compound & symmetry & theory & result \\
\hline
LiAlSiO4 & P6422 & r2SCAN meta-GGA & unit cell volume 267.8 Å³; number of atoms in the cell 21 \\
ThRhAl & P-62m, #189 & r2SCAN meta-GGA & cell volume (Z = 3) 184.7 Å³ \\
TlScGeI6 & P312, #149 & r2SCAN+rVV10 & volume of the conventional unit cell 361.4 Å³; number of atoms in the cell 9 \\
lithium ozonide (LiO3) & Imm2, #44 & r2SCAN meta-GGA & unit cell volume 74.53 Å³; number of formula units Z 2 \\
InAl2P2Sb & I-4m2, #119 & GGA-PBEsol & volume of the unit cell (Z = 2) 297.6 Å³; volume per atom 24.80 Å³ \\
NbIrCuAl & F-43m, #216 & PET-OMAD-S (machine-learned potential) & unit cell volume (Z = 4) 231.4 Å³; volume per atom 14.46 Å³ \\
Ca6SeS5 & P-62m & HSE06 hybrid DFT & unit cell volume 287.5 Å³; number of formula units Z 1; volume per atom 23.95 Å³ \\
CdZnSe2 & P3m1, #156 & PET-OMat-S (machine-learned potential) & unit cell volume (4 atoms) 106.8 Å³ \\
LuTaO4 & P-4m2 & SevenNet-l3i5 (machine-learned potential) & volume of the conventional unit cell (Z = 1) 66.96 Å³ \\
CaO & P63/mmc & MACE-MPA-0 (machine-learned potential) & unit cell volume 67.03 Å³; number of atoms in the cell 4 \\
beta-calcium nitride & - & DFT-LDA & conventional cell volume (hexagonal axes) 522.3 Å³; number of atoms in the cell 30 \\
LiMgIrO4 & Imma, #74 & r2SCAN meta-GGA & volume of the unit cell (Z = 4) 307.2 Å³ \\